Computed values

1. Ag3NbCl2F6 (C2/m): r²SCAN shifted to the HSE06 gap refractive index n (λ → ∞) 1.76, electronic part of the relative permittivity (ε_el) 3.08, real refractive index (589 nm) 1.79, Δn (long-wavelength limit) 0.098, optical anisotropy Δn (589 nm) 0.111, Abbe value 25
2. perovskite barium hafnium sulfide: r²SCAN shifted to the HSE06 gap refractive index n (λ → ∞) 2.69, electronic part of the relative permittivity (ε_el) 7.24, real refractive index (589 nm) 3.15, Δn (long-wavelength limit) 0.007, optical anisotropy Δn (589 nm) 0.025, photon energy at which the direct absorption coefficient reaches 1 μm⁻¹ 2.16 eV
3. C20H8F6O6 (P-1): r²SCAN+rVV10 shifted to the HSE06 gap refractive index n (λ → ∞) 1.72, electronic part of the relative permittivity (ε_el) 2.96, real refractive index (589 nm) 1.76, Δn (long-wavelength limit) 0.488, optical anisotropy Δn (589 nm) 0.549, Abbe value 24
4. Li2Zr(PO4)2 (P-3): r²SCAN shifted to the HSE06 gap refractive index n (λ → ∞) 1.68, electronic part of the relative permittivity (ε_el) 2.81, real refractive index (589 nm) 1.70, Δn (long-wavelength limit) 0.017, optical anisotropy Δn (589 nm) 0.019, Abbe value 49
5. Tl2HfI2Br4 (C2/m): r²SCAN+rVV10 shifted to the HSE06 gap refractive index n (λ → ∞) 2.20, electronic part of the relative permittivity (ε_el) 4.85, real refractive index (589 nm) 2.32, Δn (long-wavelength limit) 0.017, optical anisotropy Δn (589 nm) 0.021, Abbe value 14
6. BaPH (R3m): r²SCAN shifted to the HSE06 gap refractive index n (λ → ∞) 2.38, electronic part of the relative permittivity (ε_el) 5.69, real refractive index (589 nm) 2.90, Δn (long-wavelength limit) 0.086, optical anisotropy Δn (589 nm) 0.185, photon energy at which the direct absorption coefficient reaches 1 μm⁻¹ 1.98 eV
7. lead zinc fluoride (Pb2ZnF6) (P4_2/ncm): r²SCAN shifted to the HSE06 gap + spin-orbit coupling refractive index n (λ → ∞) 1.77, electronic part of the relative permittivity (ε_el) 3.13, real refractive index (589 nm) 1.79, Δn (long-wavelength limit) 0.026, optical anisotropy Δn (589 nm) 0.027, Abbe value 44
8. vanadium selenide (V2Se3) (P1): r²SCAN shifted to the HSE06 gap refractive index n (λ → ∞) 3.73, electronic part of the relative permittivity (ε_el) 13.9, real refractive index (589 nm) 3.02, Δn (long-wavelength limit) 0.248, optical anisotropy Δn (589 nm) 0.558, photon energy at which the direct absorption coefficient reaches 1 μm⁻¹ 1.10 eV